crystal	symmetry	case	functional	remark	result
Si4N2O5 glass	-	substitutional In on the Si site, arithmetic mean over sites	r2SCAN	the same calculation in HSE06 failed its lab check in oxides; a learned potential made the glass	ε(0/-1) − Ev 0.57 eV; ε(-1/-2) − Ev 4.55 eV
monoclinic barium bismuth oxide (Ba2Bi2O5)	P21/c	missing Bi atom	r2SCAN with HSE06 band edges	-	ε(+3/+2) − Ev 0.26 eV; Ec − ε(+3/+2) 2.68 eV; ε(+2/+1) − Ev 0.54 eV; Ec − ε(+2/+1) 2.40 eV; ε(+1/0) − Ev 0.62 eV; Ec − ε(+1/0) 2.31 eV
monoclinic indium gallium zinc oxide (InGaZnO4)	P2/m	substitutional N on the O site next to a missing Ga atom, ordered alloy structure	HSE06	the host may rearrange around N_O–v_Ga(+4); N_O–v_Ga(+4) may not be converged; the host may rearrange around N_O–v_Ga(+2)	ε(+4/+2) − Ev 1.12 eV; Ec − ε(+4/+2) 1.86 eV
AgCd2GaS4	I-42m	Si on Ga's site	HSE06	-	ε(+1/0) − Ev 2.07 eV; Ec − ε(+1/0) 0.03 eV
orthorhombic barium vanadium nitride (Ba2VN3)	Cmce	substitutional Ni on the vanadium site	r2SCAN with HSE06 band edges	-	ε(-2/-3) − Ev 2.24 eV
gamma-InSe	R3m	As on Se's site, site 3a at 0 0 0.28	r2SCAN+rVV10 with HSE06 band edges	-	ε(0/-1) − Ev 0.04 eV; Ec − ε(0/-1) 1.10 eV
monoclinic CCl2N2Sr2	C2/m	substitutional Si on the N site	r2SCAN with HSE06 band edges	further charges may be stable	ε(0/-1) − Ev 3.41 eV; Ec − ε(0/-1) 2.05 eV
triclinic Ge4SSe3	P-1	substitutional F on the Se site, Wyck. 2i, x/a = 0.3, y/b = 0.81, z/c = 0.85	HSE06	-	ε(+1/-1) − Ev 1.12 eV; Ec − ε(+1/-1) 0.34 eV
monoclinic cesium gallium selenide (CsGaSe3)	P21/c	substitutional Cl on the Se site, site multiplicity 4, Wyckoff letter e, coordinates 0.5 0.67 0.69	DD-RSH-CAM	-	ε(+1/-1) − Ev 1.68 eV; Ec − ε(+1/-1) 1.86 eV
Ca6SnO8	Fm-3m	Ca vacancy	r2SCAN with HSE06 band edges	further charges may be stable	ε(-1/-2) − Ev 1.79 eV; Ec − ε(-1/-2) 3.12 eV
hafnium zirconium oxide (HfZrO4)	Pc	substitutional La on the Hf site next to substitutional Ta on the Hf site, ordered alloy structure	HSE06	some electrons of La_Hf–Ta_Hf(-3) may be the host's own	ε(-2/-3) − Ev 5.18 eV; Ec − ε(-2/-3) 0.40 eV
triclinic BaF12Sb2	P-1	substitutional La on the Ba site	HSE06	-	ε(+1/-1) − Ev 5.63 eV; Ec − ε(+1/-1) 1.76 eV